* Br5CaMnNa [C2/c]: r2SCAN+U+rVV10 electron effective mass m* 0.43 m_e
* CsKPdSi2 [P-6m2]: r2SCAN electron effective mass m* 0.34 m_e
* F43Sr13Y6 [R3]: r2SCAN electron effective mass m* 1.10 m_e
* FO4RhS [P-1]: r2SCAN electron effective mass m* 2.80 m_e
* Cu2S2SeSi [Imm2]: rev-vdW-DF2 (remark: doubtful) electron effective mass m* 0.31 m_e
* C21H23NO5S [P1]: r2SCAN+rVV10 electron effective mass m* 12.00 m_e
* Cd2HgS4Zn [Pc], (2,2) superlattice: LDA electron effective mass m* 0.09 m_e
* BaLi2MnO8V2 [P-3]: r2SCAN+U electron effective mass m* 9.60 m_e
* Ca4ClFN2 [R-3m]: r2SCAN electron effective mass m* 0.62 m_e
* O9P2Sr2V [Cc]: r2SCAN+U electron effective mass m* 2.90 m_e
* Ca3In2P4 [Pnnm]: r2SCAN electron effective mass m* 0.41 m_e
* ORbZn [Immm]: r2SCAN+rVV10 electron effective mass m* 1.30 m_e
* C12H32CaO19 [C2]: r2SCAN+rVV10 electron effective mass m* 8.30 m_e
* Ba2Cu2La2O11Ti2 [P4/mmm]: r2SCAN electron effective mass m* 0.99 m_e
* H4K4PdPt [Cmmm]: optB88-vdW electron effective mass m* 0.34 m_e
* bismuth octaborate [P-1]: r2SCAN electron effective mass m* 2.40 m_e